First-principles data

## Zn4Si2O7(OH)2·H2O (space group Imm2)
GGA-PBE results
cell volume V (40 atoms): 478.4 Å³

## NbAgHg (space group #67)
r2SCAN meta-GGA results
cell volume V: 232.1 Å³
number of atoms in the cell: 12

## BaRh2In (space group R-3m)
r2SCAN meta-GGA results
cell volume V (hexagonal axes, 12 atoms): 311.4 Å³

## Bi₂MgS₄ (space group #62)
r2SCAN meta-GGA results
cell volume V (Z = 4): 746.8 Å³

## ReMoO₆ (space group #129)
PET-MAD-S 1.6 (machine-learned potential) results
cell volume V (Z = 2): 214.5 Å³
volume per atom: 13.41 Å³

## TaPt (space group #123)
GGA-PBEsol results
cell volume V (Z = 1): 31.75 Å³
volume per atom: 15.88 Å³

## NbCo₂Ga (space group #225)
MACE-MPA-0 (machine-learned potential) results
cell volume V: 209.2 Å³
number of formula units Z: 4

## Zr₆Al₂GaN₃ (space group #12)
GGA-PBEsol results
cell volume V: 383.4 Å³
number of atoms in the cell: 24

## hexagonal GaN
MACE-MPA-0+D3(BJ) (machine-learned potential) results
cell volume V: 45.64 Å³
number of formula units Z: 2

## ordered CuGa₀.₅Al₀.₅SeS (space group #1)
rMS-RPBEl results
cell volume V: 163.2 Å³
number of atoms in the cell: 8

## Li₂UF₇ (space group #160)
r2SCAN meta-GGA results
cell volume V (hexagonal axes, Z = 3): 594.6 Å³

## NiP3 (space group Im-3)
revPBE results
cell volume V: 487.8 Å³
number of formula units Z: 8

## PdRh2Te6 (space group C2/m)
r2SCAN meta-GGA results
cell volume V (Z = 2): 447.1 Å³
volume per atom: 24.84 Å³

## BaCa₂S₃ (space group #71)
SOGGA results
cell volume V (12 atoms): 305.0 Å³
volume per atom: 25.42 Å³

## Au₃Ni₄In₂ (space group #12)
r2SCAN meta-GGA results
cell volume V: 266.7 Å³
number of atoms in the cell: 18

## Cs₂AgF₄ (space group #64)
vdW-DF-cx results
cell volume V: 588.6 Å³
number of formula units Z: 4
volume per atom: 21.02 Å³

## Hg₇S₅Se₂ (space group #160)
Stillinger-Weber (force field) results
cell volume V (hexagonal axes): 1089 Å³
number of formula units Z: 3

## Cd₂HfZrN₄ (space group #10)
HISS+SOC results
cell volume V: 100.5 Å³
number of formula units Z: 1

## ordered KI₁.₅Br₀.₅ (space group #12)
HSE06 hybrid DFT results
cell volume V: 633.4 Å³
number of atoms in the cell: 12

## BeCd₃Se₂Te₂ (space group #42)
GGA-PBEsol results
cell volume V (32 atoms): 882.8 Å³
volume per atom: 27.59 Å³

## Cu₂YGaS₄ (space group #82)
MACE-MPA-0 (machine-learned potential) results
cell volume V: 341.5 Å³
number of atoms in the cell: 16

## ordered Cd₀.₅Zn₀.₅S (space group #115)
GGA-PBE results
cell volume V: 91.52 Å³
number of atoms in the cell: 4

## ordered Al₀.₇₅Ga₀.₂₅As (space group #215)
GGA-PBEsol results
cell volume V (8 atoms): 183.0 Å³

## RaO (space group Fm-3m)
HSEsol results
cell volume V: 180.7 Å³
number of formula units Z: 4
volume per atom: 22.59 Å³

## BiN2F5 (space group Immm)
PET-OMAD-S+D3(BJ) (machine-learned potential) results
cell volume V: 291.8 Å³
number of formula units Z: 2

## V2PdAg (space group C2/m)
GGA-PBEsol results
cell volume V (8 atoms): 113.2 Å³
volume per atom: 14.15 Å³

## NiWAs2 (space group P63/mmc)
DFT-LDA results
cell volume V: 117.6 Å³
number of atoms in the cell: 8
volume per atom: 14.70 Å³

## Cd₈S₅Se₃ (space group #156)
WC results
cell volume V: 411.0 Å³
number of formula units Z: 1
volume per atom: 25.68 Å³

## ScPd₃In₂ (space group #123)
r2SCAN meta-GGA results
cell volume V: 105.5 Å³
number of formula units Z: 1

## C15 LaNi2 (space group Fd-3m)
PET-OMAD-S (machine-learned potential) results
cell volume V (Z = 8): 378.6 Å³

## ordered Sn₀.₂₅Ge₀.₇₅C (space group #8)
r2SCAN meta-GGA results
cell volume V (16 atoms): 284.0 Å³
volume per atom: 17.75 Å³

## In4GeBi2S (space group I-42m)
HSE06 hybrid DFT results
cell volume V (Z = 2): 527.5 Å³